Au6TeSe6 (R-3m, no. 166)
functional: r2SCAN meta-GGA
density of states within about 0.4 eV of the Fermi level: 0.413 states/eV per atom

LaSc7 (Fm-3m, no. 225)
functional: r2SCAN meta-GGA
largest spin moment within a sphere: 0.49 μB

ottemannite Sn2S3 (Pnma, no. 62), hole-type charge carriers
functional: HSE06 with spin–orbit coupling
Seebeck coefficient at 600 K (doping 1e+18 per cm³): 621 μV/K
Seebeck coefficient at 600 K (doping 1e+19 per cm³): 423 μV/K
Seebeck coefficient at 600 K (doping 1e+20 per cm³): 228 μV/K
Seebeck coefficient at 600 K (doping 1e+21 per cm³): 58 μV/K

MnAg2Zn4 (Cmmm)
functional: r2SCAN meta-GGA
nearest neighbours (Zn–Zn): 2.66 Å
nearest neighbours (Mn–Zn): 2.70 Å
nearest neighbours (Ag–Zn): 2.77 Å

amorphous Ga2O3, Ti on Ga's site
functional: HSE06 hybrid DFT
remark: this method failed its lab check; a learned potential made the glass; often metastable
standard deviation over sites of the transition level above valence band (+1/0): 0.17 eV

Ca2Ni3Cu (R-3m)
functional: r2SCAN meta-GGA
reflectance (450 nm): 50 %
reflectance (550 nm): 56 %
reflectance (633 nm): 63 %
reflectance (650 nm): 63 %

SrV3(BO3)4 (P1, no. 1)
functional: HSE06 hybrid DFT
sizes of the largest moments within atomic spheres (V): 1.48 μB

Pd4Se (Fdd2, no. 43)
functional: r2SCAN meta-GGA
mean Bader charge (Pd): 0.01 e
mean Bader charge (Se): -0.04 e